Computed values

With r²SCAN with HSE06 band edges, we obtain for a N atom occupying an O lattice site (NO) in strontium tungstate (No. 125) (remark: further charges may be stable) a (+2/+3) charge transition level below the CBM of 4.42 eV, a (+1/+2) charge transition level above the VBM of 1.27 eV, a (+1/+2) charge transition level below the CBM of 4.07 eV, a (-1/0) charge transition level above the VBM of 2.67 eV and a (-1/0) charge transition level below the CBM of 2.67 eV.
Calculations on a Pb atom occupying a Tl lattice site (PbTl) in thallium tantalum sulfide TlTaS3 (No. 62) with r²SCAN with HSE06 band edges yield a (0/+1) charge transition level below the CBM of 0.00 eV.
With r²SCAN with HSE06 band edges, we obtain for Si on B's site in Ag2GaBO4 (I-4) (remark: further charges may be stable) a (0/+1) charge transition level below the CBM of 0.04 eV.
With DD-RSH-CAM, we obtain for Ta vacancy in Sr3Ta6Si4O26 (P-62m) (remark: further charges may be stable) a (+2/+3) charge transition level below the CBM of 4.68 eV, a (0/+2) charge transition level above the VBM of 2.91 eV, a (0/+2) charge transition level below the CBM of 3.45 eV, a (-1/0) charge transition level above the VBM of 3.26 eV and a (-1/0) charge transition level below the CBM of 3.11 eV.
With HSE, we obtain for a F interstitial (F_i) in orthorhombic barium fluoride (No. 62) a (0/+1) charge transition level below the CBM of 8.54 eV, a (-1/0) charge transition level above the VBM of 2.09 eV and a (-1/0) charge transition level below the CBM of 7.03 eV.
With r²SCAN+rVV10 with HSE06 band edges, we obtain for La on Ba's site in Ba4Bi2O (I4mm) (site 4b at 0 0.5 0.16) (remark: further charges may be stable) a (0/+1) charge transition level below the CBM of 0.01 eV.
Calculations on a Lu-site vacancy (VLu) in scheelite lutetium niobate (No. 88) with HSE (remark: further charges may be stable) yield a (+2/+3) charge transition level below the CBM of 4.65 eV, a (+1/+2) charge transition level below the CBM of 4.11 eV, a (-1/+1) charge transition level above the VBM of 1.34 eV and a (-1/+1) charge transition level below the CBM of 4.01 eV.
Calculations on interstitial Bi in BiScO4 (Cmmm) with r²SCAN with HSE06 band edges yield a (+4/+5) charge transition level below the CBM of 0.88 eV, a (+3/+4) charge transition level above the VBM of 0.87 eV, a (+3/+4) charge transition level below the CBM of 0.88 eV, a (+2/+3) charge transition level above the VBM of 1.64 eV, a (+2/+3) charge transition level below the CBM of 0.11 eV and a (+1/+2) charge transition level above the VBM of 1.70 eV.
Calculations on a Li atom occupying a Mg lattice site (Li_Mg) in magnesium pyrovanadate (No. 2) (2i position, fractional coordinates 0.01, 0.29, 0.08) with r²SCAN with HSE06 band edges (remark: further charges may be stable) yield a (+2/+3) charge transition level below the CBM of 4.19 eV.
With HSE, we obtain for a N atom occupying an O lattice site (NO) in CaC2-type barium peroxide a (0/+1) charge transition level below the CBM of 2.58 eV, a (-1/0) charge transition level above the VBM of 2.78 eV and a (-1/0) charge transition level below the CBM of 1.03 eV.
With r²SCAN with HSE06 band edges, we obtain for interstitial Zr in Zr5Ti7O24 (Pc) (remark: further charges may be stable) a (+3/+4) charge transition level below the CBM of 1.20 eV, a (+2/+3) charge transition level above the VBM of 4.03 eV and a (+2/+3) charge transition level below the CBM of 0.81 eV.